- Mn2AuBr8 [C2/m]: r2SCAN+U+rVV10 mean Bader basin volume (Mn) 12.7 Å³, mean Bader basin volume (Au) 24.1 Å³, mean Bader basin volume (Br) 34.3 Å³
- Sc3RuB7 [Cmcm]: r2SCAN meta-GGA mean Bader basin volume (Sc) 9.8 Å³, mean Bader basin volume (Ru) 13.5 Å³, mean Bader basin volume (B) 9.8 Å³
- Ta6Nb2Au [C2/m]: r2SCAN meta-GGA mean Bader basin volume (Ta) 17.6 Å³, mean Bader basin volume (Nb) 16.3 Å³, mean Bader basin volume (Au) 22.6 Å³
- C18H12Br2O2 [P21]: r2SCAN+rVV10 mean Bader basin volume (C) 9.8 Å³, mean Bader basin volume (H) 6.7 Å³, mean Bader basin volume (O) 13.3 Å³, mean Bader basin volume (Br) 34.7 Å³
- C14H12F2N4O4 [Cc]: r2SCAN+rVV10 mean Bader basin volume (C) 8.4 Å³, mean Bader basin volume (H) 5.6 Å³, mean Bader basin volume (O) 16.0 Å³, mean Bader basin volume (N) 13.8 Å³, mean Bader basin volume (F) 15.9 Å³
- Nb3In [Cmcm]: r2SCAN meta-GGA mean Bader basin volume (Nb) 17.9 Å³, mean Bader basin volume (In) 21.2 Å³
- SiAsPo3 [R-3]: r2SCAN+rVV10 mean Bader basin volume (As) 22.9 Å³, mean Bader basin volume (Si) 19.4 Å³, mean Bader basin volume (Po) 38.7 Å³
- HfPt5Ge [P4/mmm]: r2SCAN meta-GGA mean Bader basin volume (Hf) 11.3 Å³, mean Bader basin volume (Pt) 18.3 Å³, mean Bader basin volume (Ge) 11.3 Å³
- Li2Pd3Ag4 [C2/m]: r2SCAN meta-GGA mean Bader basin volume (Li) 3.4 Å³, mean Bader basin volume (Pd) 19.4 Å³, mean Bader basin volume (Ag) 18.9 Å³
- Zn2Ga9Al [P4/mmm]: r2SCAN meta-GGA mean Bader basin volume (Zn) 16.4 Å³, mean Bader basin volume (Ga) 18.0 Å³, mean Bader basin volume (Al) 14.8 Å³
- olivine-type Mg2GeS4: r2SCAN meta-GGA mean Bader basin volume (Mg) 5.8 Å³, mean Bader basin volume (Ge) 12.8 Å³, mean Bader basin volume (S) 29.9 Å³
- Y2NiGeO6 [P21/c]: r2SCAN+U mean Bader basin volume (Y) 11.9 Å³, mean Bader basin volume (Ni) 8.6 Å³, mean Bader basin volume (Ge) 6.0 Å³, mean Bader basin volume (O) 11.8 Å³
- ZrNbGe [P4/nmm]: r2SCAN meta-GGA mean Bader basin volume (Zr) 16.3 Å³, mean Bader basin volume (Nb) 16.6 Å³, mean Bader basin volume (Ge) 23.1 Å³
- C4H14N2O6P2Zn2 [P21/c]: r2SCAN+rVV10 mean Bader basin volume (N) 12.3 Å³, mean Bader basin volume (H) 5.6 Å³, mean Bader basin volume (Zn) 11.1 Å³, mean Bader basin volume (C) 7.8 Å³, mean Bader basin volume (P) 3.6 Å³, mean Bader basin volume (O) 16.5 Å³
- BaPd2Al3 [Cmcm]: r2SCAN meta-GGA mean Bader basin volume (Ba) 26.7 Å³, mean Bader basin volume (Pd) 27.6 Å³, mean Bader basin volume (Al) 13.1 Å³
- TaCoB4 [P6/mmm]: r2SCAN meta-GGA mean Bader basin volume (Ta) 10.8 Å³, mean Bader basin volume (Co) 8.4 Å³, mean Bader basin volume (B) 7.3 Å³
- C11H20Cl3GaN2 [P-1]: r2SCAN+rVV10 mean Bader basin volume (N) 10.5 Å³, mean Bader basin volume (H) 6.5 Å³, mean Bader basin volume (Ga) 10.8 Å³, mean Bader basin volume (C) 9.1 Å³, mean Bader basin volume (Cl) 33.5 Å³
- SnGeF6 [C2/m]: r2SCAN meta-GGA mean Bader basin volume (Sn) 19.1 Å³, mean Bader basin volume (Ge) 5.4 Å³, mean Bader basin volume (F) 13.5 Å³
- Ba4CuInS6 [P21/c]: r2SCAN+rVV10 mean Bader basin volume (Ba) 26.8 Å³, mean Bader basin volume (Cu) 15.6 Å³, mean Bader basin volume (In) 17.5 Å³, mean Bader basin volume (S) 31.4 Å³
- Sc2GaSn [P21/m]: r2SCAN meta-GGA mean Bader basin volume (Sc) 13.0 Å³, mean Bader basin volume (Ga) 27.6 Å³, mean Bader basin volume (Sn) 33.6 Å³
- GaCl3 [C2/m]: r2SCAN+rVV10 mean Bader basin volume (Ga) 10.9 Å³, mean Bader basin volume (Cl) 32.7 Å³
- Zn2MnWO6 [P21/c]: r2SCAN+U mean Bader basin volume (Zn) 9.4 Å³, mean Bader basin volume (Mn) 9.8 Å³, mean Bader basin volume (W) 8.5 Å³, mean Bader basin volume (O) 11.8 Å³
- MgNiSn2 [Cmmm]: r2SCAN meta-GGA mean Bader basin volume (Mg) 7.7 Å³, mean Bader basin volume (Ni) 22.5 Å³, mean Bader basin volume (Sn) 27.2 Å³
- Th2N3H [P3m1]: r2SCAN meta-GGA mean Bader basin volume (Th) 19.1 Å³, mean Bader basin volume (N) 15.0 Å³, mean Bader basin volume (H) 2.8 Å³
- Cs2TeI4Cl2 [I4/mmm]: r2SCAN+rVV10 mean Bader basin volume (Cs) 39.7 Å³, mean Bader basin volume (Te) 20.8 Å³, mean Bader basin volume (I) 48.2 Å³, mean Bader basin volume (Cl) 35.1 Å³
- Cs4UO2(PO4)2 [P42/nmc]: r2SCAN meta-GGA mean Bader basin volume (Cs) 33.5 Å³, mean Bader basin volume (U) 15.3 Å³, mean Bader basin volume (P) 2.9 Å³, mean Bader basin volume (O) 17.4 Å³
- NaLaPo2 [R-3m]: r2SCAN+rVV10 mean Bader basin volume (Na) 10.6 Å³, mean Bader basin volume (La) 24.6 Å³, mean Bader basin volume (Po) 55.1 Å³
- SrV3O9 [C2221]: r2SCAN meta-GGA mean Bader basin volume (Sr) 17.9 Å³, mean Bader basin volume (V) 7.7 Å³, mean Bader basin volume (O) 18.4 Å³
- LaPdO3 [R-3c]: r2SCAN meta-GGA mean Bader basin volume (La) 18.0 Å³, mean Bader basin volume (Pd) 11.6 Å³, mean Bader basin volume (O) 11.6 Å³
- Y3Mg2RhIr2Zn [Amm2]: r2SCAN meta-GGA mean Bader basin volume (Y) 15.5 Å³, mean Bader basin volume (Mg) 6.8 Å³, mean Bader basin volume (Rh) 33.5 Å³, mean Bader basin volume (Ir) 34.2 Å³, mean Bader basin volume (Zn) 16.9 Å³
- K2PO4 [P21/c]: r2SCAN meta-GGA mean Bader basin volume (K) 19.2 Å³, mean Bader basin volume (P) 3.0 Å³, mean Bader basin volume (O) 16.8 Å³
- Sc2IrAu [P4/mmm]: r2SCAN meta-GGA mean Bader basin volume (Sc) 10.2 Å³, mean Bader basin volume (Ir) 26.4 Å³, mean Bader basin volume (Au) 24.9 Å³